Simulation summary

r2SCAN meta-GGA run on CoZn2Ge in P6_3/mmc, hexagonal finished: conventional cell volume (Z = 2) = 109.4 Å³
DFT (PBEsol) run on In5MnPt6 in Immm finished: conventional cell volume = 406.7 Å³, number of formula units Z = 2
r2SCAN meta-GGA run on Au2Sn2Bi in P6_3/mmc, hexagonal finished: conventional cell volume = 253.2 Å³, number of atoms in the cell = 10
r2SCAN meta-GGA run on PtGeSe in Pca2_1, orthorhombic finished: conventional cell volume (12 atoms) = 223.0 Å³
r2SCAN meta-GGA run on Ba2SrSi in I-4, tetragonal finished: conventional cell volume = 1322 Å³, number of atoms in the cell = 32
r2SCAN meta-GGA run on Li4Hf2Si3O12 in R-3c finished: conventional cell volume (hexagonal axes, 126 atoms) = 1493 Å³
GFN1-xTB (tight binding) run on SiC (silicon carbide) in Cm, monoclinic finished: conventional cell volume (Z = 8) = 191.1 Å³, volume per atom = 11.94 Å³
DFT (PBE) run on Rh5Te in P4/nmm, tetragonal finished: conventional cell volume (Z = 2) = 214.8 Å³
DFT (PBEsol) run on Pb3ZnSeTe3 in Amm2, orthorhombic finished: conventional cell volume = 500.7 Å³, number of atoms in the cell = 16
r2SCAN+rVV10 run on EuWO4 in I41/a finished: conventional cell volume (Z = 4) = 332.6 Å³
PET-OMat-S (machine-learned potential) run on SrCa2Te3 in P-3m1, trigonal finished: conventional cell volume (Z = 1) = 206.9 Å³
r2SCAN meta-GGA run on CsIn3O5 in P2/m finished: conventional cell volume (9 atoms) = 146.0 Å³